Simulation summary

[DFT-r2SCAN] monoclinic Sc4MgO (No. 15): saturation magnetisation μ_0M_s = 0.18 T, degree of spin polarisation at the Fermi energy = -25 %
[DFT-r2SCAN] cubic CaYCuGa (No. 216): CIELAB lightness = 73, CIELAB a* (+ red, − green) = 1, b* coordinate in CIELAB colour space = -4, C* value in CIELAB color space = 4
[DFT-r2SCAN] orthorhombic Ni2PtSi (No. 69): D(EF) = 0.30 per eV per atom
[r²SCAN+rVV10] Tl4Ce3YS8 (R-3m): me* (DOS) = 7.2 m₀, effective conduction band density of states (300 K) = 4.9e+20 cm^-3, energy of the next same-spin conduction band above the lowest conduction band = 0.00 eV, ΔE from CBM to opposite-spin CBM = 0.26 eV, hole density-of-states effective mass = 20 m₀, VB effective density of states at 300 K = 2.2e+21 cm^-3
[DFT-r2SCAN] rhombohedral Hf2V3Al (No. 166): second-order elastic constant C11 = 163 GPa, second-order elastic constant C12 = 80.9 GPa, second-order elastic constant C13 = 75.0 GPa, second-order elastic constant C33 = 235 GPa, second-order elastic constant C44 = 67.5 GPa, second-order elastic constant C14 = 13.5 GPa
[BEEF-vdW] tetragonal Zr2Ge (100) (No. 129), 9.8 Å film: WF = 3.8 eV
[DFT-r2SCAN] monoclinic Tl7SbH12 (No. 6): electric field gradient (EFG) Vzz at antimony nuclei = 4.65 ×10²¹ V/m², electric field gradient asymmetry η at the antimony nucleus = 0.44, abs(CQ) for Sb = 61.0 MHz, highest zero-field quadrupole resonance frequency of the Sb nuclei = 17.7 MHz
[MACE-MPA-0 (machine-learned potential)] orthorhombic NiAg8In5 (No. 38) (remark: without LO-TO splitting): highest phonon wavenumber at q = 0 (without LO–TO splitting) = 158 cm^-1
[r²SCAN+rVV10] amorphous 58.7Ta2O5·41.3SiO2 (remark: a learned potential made the glass): harmonic phonon specific heat at 500 K = 0.401 J g⁻¹ K⁻¹, harmonic phonon specific heat at 600 K = 0.419 J g⁻¹ K⁻¹
[DFT-HSE06] monoclinic K2Mo3O10 (No. 15): calculated minimum vertical gap between the valence and conduction bands = 5.03 eV
[DFT-PBEsol] tetragonal BaSrCd2Cr4O16 (No. 115): average volume per atom = 15 Å3/atom
[r²SCAN with HSE06 band edges] monoclinic HfO2, silver substituting for hafnium: E_ZPL (hole capture, initial charge -3) = 3.02 eV, lattice reorganization energy λ (h⁺ capture, initial q = -3) = 0.93 eV, average phonon energy ⟨ħω⟩ for hole trapping at a defect of charge -3 = 53 meV, classical nonradiative hole-trapping barrier (defect charge -3 before capture) = 1.18 eV, emission maximum assuming radiative hole capture by a center of charge -3 = 2.09 eV, PL FWHM (300 K, hole capture, initial charge -3) = 0.59 eV